| Formula | Symmetry | System | Functional | Remark | Result |
|---|---|---|---|---|---|
| tetragonal Cd2Hg2Te5Zn | I-4m2, #119 | - | r2SCAN+rVV10 | - | electron effective mass in the ab plane 0.054 mₑ; m_e* along c 0.063 mₑ |
| tetragonal As2IrRuSr | I-4m2, #119 | - | r2SCAN | - | V_zz at the Sr nucleus -3.63 ×10²¹ V/m²; asymmetry parameter of the electric field gradient at Sr 0.00; magnitude of e²qQ/h at the Sr site 26.8 MHz; highest ν_NQR(Sr) 4.46 MHz; asymmetry parameter of the electric field gradient at Ru 0.00 |
| Ba2ScHfO6 | Fm-3m | - | LDA | - | volume per atom 13.9 Å3/atom |
| hexagonal Ga3Ge2Mg3Pt | P-62m, #189 | - | HSE06 | - | enthalpy of formation -0.41 eV atom⁻¹ |
| trigonal SSeTe2Ti2 | P3m1, #156 | - | r2SCAN+rVV10 | - | lowest Γ-point phonon frequency excluding acoustic modes (imaginary reported as negative) 23.30 cm^-1 |
| tetragonal MgSn2Y | I-42m, #121 | - | r2SCAN | - | elastic shear modulus 42 GPa; modulus of elasticity 103 GPa |
| monoclinic N2S3Sm4 | C2/m, #12 | p-type conduction | HSE06 | - | maximum power factor per unit relaxation time (PF/τ) at 300 K 6.6 ×10¹⁰ W/(m K² s); maximum power factor per unit relaxation time (PF/τ) at 600 K 17 ×10¹⁰ W/(m K² s); maximum power factor per unit relaxation time (PF/τ) at 900 K 27 ×10¹⁰ W/(m K² s) |
| monoclinic C3Ta2Zr | C2/c, #15 | (010) surface plane, t_film = 4.8 Å | r2SCAN+rVV10+SOC | - | work function 3.51 eV |
| Sc3RuAl3Sn2 | P-62m | - | r2SCAN | - | bare intraband plasma frequency ħω_p 1.84 eV; energy of the lowest plasmon mode 15.13 eV; solar-weighted absorptance of an optically thick sample 50 %; visible transmittance T_vis at a film thickness of 10 nm 25 %; spectral width of the indefinite-permittivity range 0.00 eV; average imaginary part of the interband relative permittivity (800–2500 nm) 25 |
| rhombohedral As2HfMg | R-3m, #166 | - | SevenNet-l3i5 (machine-learned potential) | - | lowest Γ-point phonon frequency excluding acoustic modes (imaginary reported as negative) 105.2 cm^-1 |
| orthorhombic O7Ti2Zn3 | Cmc2_1, #36 | - | r2SCAN | signs depend on the cell's orientation | piezoelectric stress constant (e15) 0.59 C/m²; piezoelectric stress constant (e24) 4.02 C/m²; piezoelectric stress constant (e31) 0.29 C/m²; piezoelectric stress constant (e32) 3.67 C/m²; piezoelectric stress constant (e33) 5.50 C/m² |
| hexagonal As2CaSr | P-62m, #189 | - | r2SCAN+rVV10 | - | magnitude of e²qQ/h at the Ca site 0.928 MHz; highest ν_NQR(Ca) 0.199 MHz |
| hexagonal CdSe(10-10) contacted by RuO2(101) | - | - | r2SCAN+rVV10 with HSE06 band edges | this method failed a lab check: a barrier's change between two metals on one substrate | φ_Bn 0.71 eV; φ_Bp 0.74 eV |
| Y6Cu5Zn | Cmmm | - | r2SCAN | - | real permittivity ε′ at 633 nm -2.4; imaginary part of the dielectric constant at a wavelength of 633 nm 7.0 |
| monoclinic Cs3Dy2NdTe6 | C2/m, #12 | - | r2SCAN+rVV10 | - | m_e*[010] 0.41 mₑ; electron effective mass m_e* along the a direction 0.41 mₑ; out-of-plane (⊥ ab) electron effective mass m* 0.61 mₑ |
| orthorhombic AlLi4Mg | Immm, #71 | - | r2SCAN+rVV10 | - | volume per atom 17.9 Å3/atom |
| tetragonal CeFSe | P4/nmm, #129 | - | r2SCAN | - | hole effective mass in the ab plane 4.0 mₑ |
| orthorhombic Bi2CaO8Sn | Cmmm, #65 | - | r2SCAN | - | occupation n_5p per Sn atom 0.9; centre of gravity of the occupied Sn 5p states with respect to the top of the valence band -3.72 eV; occupation n_2p per O atom 5.0; centre of gravity of the occupied O 2p states with respect to the top of the valence band -2.02 eV |
| monoclinic CrLi4O6Sn | C2, #5 | - | HSE06 | - | theoretical direct band gap 2.59 eV; theoretical band gap including spin-orbit coupling 2.55 eV |
| cubic CdF6MgRb2 | Fm-3m, #225 | Cu at the Cd position, substituted fraction x = 1/4 | r2SCAN | - | total spin moment per cell 1 Bohr magnetons; highest spin moment of any atom 0.805 Bohr magnetons |
| orthorhombic NbO4Sb | Cmc2_1, #36 | - | MS0 | - | median ħω of optical transitions 6.251 eV |
| Sc3SiS2 | Immm | - | r2SCAN | - | bulk resistivity at room temperature 17.0 micro-ohm cm |
| monoclinic Bi3F9O6Y4 | Pc, #7 | - | HSE06 | - | theoretical band-gap energy 4.61 eV |
| tetragonal Cd8Ge4Sr3 | I4/mmm, #139 | - | r2SCAN | - | mean Sr Bader volume 20.7 Å^3; mean Cd Bader volume 24.3 Å^3; mean Ge Bader volume 27.4 Å^3 |